Simulation summary

Crystal	Symmetry	Method	ε′(633 nm)	Imaginary relative permittivity (2nk) at 633 nm
ZrPdZn11	C2/m	r²SCAN	-3.0	20
orthorhombic AlGa₂Mg	Pnma	r²SCAN	-26	40